DFT results

At the r2SCAN level, KCaWReO8 (I-4) shows a volume of the conventional unit cell of 1050 Å³ and a number of atoms in the cell of 72.